First-principles data

Task: estimate the HSE06 result for NiV5 in Cmmm (under an applied pressure of 6 GPa).
Answer: frequency of the lowest Γ-point optical mode (negative values denote imaginary frequencies) 104.4 cm⁻¹

Task: estimate the r2SCAN result for ordered Ba0.8Sr0.2SnO3 in P4/mmm.
Answer: first-order pressure coefficient of the electronic gap 80.3 meV/GPa, calculated band-gap deformation potential dE_g/d ln V -12.8 eV and bulk modulus B 160 GPa

Q: What does r2SCAN give for Y5ScMg4 in P4/mmm?
A: The largest sphere-integrated spin magnetisation is 0.40 μ_B.

Task: estimate the r2SCAN result for Zr4In in Imma.
Answer: bulk modulus B 96 GPa